First-principles data

Within r2SCAN+rVV10 shifted to the HSE06 gap, La2GeI2 (P-3m1) is found to have a n(0) of 3.32, a high-frequency dielectric constant ε_∞ of 11.0, an optical constant n at 589 nm of 2.70, a long-wavelength Δn of 0.705, a Δn at 589 nm of 0.494 and a threshold energy for direct absorption of 1 per micrometer of 0.74 eV.

Within r2SCAN+rVV10 shifted to the HSE06 gap, C4H4O6Pb (P212121) is found to have a n(0) of 1.80, a high-frequency dielectric constant ε_∞ of 3.25, an optical constant n at 589 nm of 1.83, a long-wavelength Δn of 0.082, a Δn at 589 nm of 0.087 and an Abbe no. of 41.

RbV2SbO8 (C2/m) was studied in r2SCAN shifted to the HSE06 gap, where its n(0) equals 1.83, its high-frequency dielectric constant ε_∞ equals 3.34, its optical constant n at 589 nm equals 1.87, its long-wavelength Δn equals 0.105, its Δn at 589 nm equals 0.111 and its Abbe no. equals 27.

Within r2SCAN+rVV10 shifted to the HSE06 gap, NdIBr2 (C2/m) is found to have a n(0) of 1.93, a high-frequency dielectric constant ε_∞ of 3.74, an optical constant n at 589 nm of 2.00, a long-wavelength Δn of 0.069, a Δn at 589 nm of 0.086 and an Abbe no. of 20.

the sodium yttrium zinc selenide NaYZnSe3 (P21/m) was studied in r2SCAN+rVV10 shifted to the HSE06 gap, where its n(0) equals 2.35, its high-frequency dielectric constant ε_∞ equals 5.54, its optical constant n at 589 nm equals 2.50, its long-wavelength Δn equals 0.115, its Δn at 589 nm equals 0.152 and its Abbe no. equals 12.

Within r2SCAN shifted to the HSE06 gap, Eu3CmV4O16 (C222) is found to have a n(0) of 1.99, a high-frequency dielectric constant ε_∞ of 3.97, an optical constant n at 589 nm of 2.06, a long-wavelength Δn of 0.151, a Δn at 589 nm of 0.167 and an Abbe no. of 16.

C12H12N4NiO4 (Fddd) was studied in r2SCAN+rVV10 shifted to the HSE06 gap, where its n(0) equals 1.73, its high-frequency dielectric constant ε_∞ equals 2.99, its optical constant n at 589 nm equals 1.77, its long-wavelength Δn equals 0.209, its Δn at 589 nm equals 0.239 and its Abbe no. equals 24.

Within r2SCAN+rVV10 shifted to the HSE06 gap, C16H16N4O4 (P-1) is found to have a n(0) of 1.85, a high-frequency dielectric constant ε_∞ of 3.41, an optical constant n at 589 nm of 1.91, a long-wavelength Δn of 0.481, a Δn at 589 nm of 0.549 and an Abbe no. of 18.

As measured, LiInSe2 (Pna21) has a refractive index of 2.2988 (single crystal, at 2000 nm, greatest principal value, as-grown crystal, n_Z). Within r2SCAN shifted to the HSE06 gap, LiInSe2 (R-3m) is found to have a n(0) of 2.71, a high-frequency dielectric constant ε_∞ of 7.34, an optical constant n at 589 nm of 2.97, a long-wavelength Δn of 0.067, a Δn at 589 nm of 0.079 and a threshold energy for direct absorption of 1 per micrometer of 2.58 eV.

the indium rhodium iodide InRhI6 (C2) was studied in r2SCAN shifted to the HSE06 gap + spin-orbit coupling, where its n(0) equals 2.54, its high-frequency dielectric constant ε_∞ equals 6.47, its optical constant n at 589 nm equals 3.14, its long-wavelength Δn equals 0.098, its Δn at 589 nm equals 0.208 and its threshold energy for direct absorption of 1 per micrometer equals 2.21 eV.

Within r2SCAN+rVV10 shifted to the HSE06 gap, Rb2NbCl4F2 (C2/m) is found to have a n(0) of 1.69, a high-frequency dielectric constant ε_∞ of 2.85, an optical constant n at 589 nm of 1.72, a long-wavelength Δn of 0.093, a Δn at 589 nm of 0.111 and a threshold energy for direct absorption of 1 per micrometer of 3.11 eV.

Within r2SCAN+rVV10 shifted to the HSE06 gap, Rb2SrU2S7 (I4/mmm) is found to have a n(0) of 2.45, a high-frequency dielectric constant ε_∞ of 5.99, an optical constant n at 589 nm of 2.92, a long-wavelength Δn of 0.080, a Δn at 589 nm of 0.046 and a threshold energy for direct absorption of 1 per micrometer of 2.17 eV.

Within r2SCAN+rVV10 shifted to the HSE06 gap, Na3Ac2NpTe6 (C2/m) is found to have a n(0) of 2.48, a high-frequency dielectric constant ε_∞ of 6.16, an optical constant n at 589 nm of 2.75, a long-wavelength Δn of 0.153, a Δn at 589 nm of 0.299 and a threshold energy for direct absorption of 1 per micrometer of 2.30 eV.

C8H8Cl2CuNO2 (P-1) was studied in r2SCAN+rVV10 shifted to the HSE06 gap, where its n(0) equals 1.86, its high-frequency dielectric constant ε_∞ equals 3.47, its optical constant n at 589 nm equals 1.95, its long-wavelength Δn equals 0.312, its Δn at 589 nm equals 0.385 and its Abbe no. equals 9.6.

CaBi4Si3O13 (P63) was studied in r2SCAN shifted to the HSE06 gap + spin-orbit coupling, where its n(0) equals 2.09, its high-frequency dielectric constant ε_∞ equals 4.38, its optical constant n at 589 nm equals 2.16, its long-wavelength Δn equals 0.036, its Δn at 589 nm equals 0.046 and its Abbe no. equals 22.

Within r2SCAN+rVV10 shifted to the HSE06 gap, NaPuSn2Te4 (P2/m) is found to have a n(0) of 3.40, a high-frequency dielectric constant ε_∞ of 11.6, an optical constant n at 589 nm of 3.62, a long-wavelength Δn of 0.156, a Δn at 589 nm of 0.622 and a threshold energy for direct absorption of 1 per micrometer of 1.20 eV.

C23H22O5 (P1) was studied in r2SCAN+rVV10 shifted to the HSE06 gap, where its n(0) equals 1.78, its high-frequency dielectric constant ε_∞ equals 3.18, its optical constant n at 589 nm equals 1.85, its long-wavelength Δn equals 0.381, its Δn at 589 nm equals 0.457 and its Abbe no. equals 14.

the titanium tungsten oxide Ti2WO6 (C2/m) was studied in r2SCAN+U shifted to the HSE06 gap, where its n(0) equals 2.87, its high-frequency dielectric constant ε_∞ equals 8.23, its optical constant n at 589 nm equals 2.38, its long-wavelength Δn equals 0.118, its Δn at 589 nm equals 0.329 and its threshold energy for direct absorption of 1 per micrometer equals 0.96 eV.

Pb4SnTeS4 (R3m) was studied in r2SCAN+rVV10 shifted to the HSE06 gap, where its n(0) equals 4.21, its high-frequency dielectric constant ε_∞ equals 17.7, its optical constant n at 589 nm equals 5.22, its long-wavelength Δn equals 0.034, its Δn at 589 nm equals 0.153 and its threshold energy for direct absorption of 1 per micrometer equals 0.79 eV.

Within r2SCAN+rVV10 shifted to the HSE06 gap, C11H15N5S (P-1) is found to have a n(0) of 1.76, a high-frequency dielectric constant ε_∞ of 3.09, an optical constant n at 589 nm of 1.79, a long-wavelength Δn of 0.274, a Δn at 589 nm of 0.303 and an Abbe no. of 29.

Within r2SCAN+rVV10 shifted to the HSE06 gap, C16H14F6N4O6S2Te2 (P-1) is found to have a n(0) of 2.00, a high-frequency dielectric constant ε_∞ of 4.00, an optical constant n at 589 nm of 2.74, a long-wavelength Δn of 0.766, a Δn at 589 nm of 2.088 and a threshold energy for direct absorption of 1 per micrometer of 2.08 eV.

KBiVCl6 (P-31c) was studied in r2SCAN+U+rVV10 shifted to the HSE06 gap, where its n(0) equals 1.85, its high-frequency dielectric constant ε_∞ equals 3.43, its optical constant n at 589 nm equals 1.90, its long-wavelength Δn equals 0.061, its Δn at 589 nm equals 0.073 and its Abbe no. equals 21.

RbInOSe (Pmc21) was studied in r2SCAN+rVV10 shifted to the HSE06 gap, where its n(0) equals 1.97, its high-frequency dielectric constant ε_∞ equals 3.88, its optical constant n at 589 nm equals 2.08, its long-wavelength Δn equals 0.205, its Δn at 589 nm equals 0.274 and its threshold energy for direct absorption of 1 per micrometer equals 2.84 eV.

Ni(VO)2(PO4)2 (P21/c) was studied in r2SCAN+U shifted to the HSE06 gap, where its n(0) equals 1.91, its high-frequency dielectric constant ε_∞ equals 3.63, its optical constant n at 589 nm equals 1.95, its long-wavelength Δn equals 0.223, its Δn at 589 nm equals 0.252 and its Abbe no. equals 27.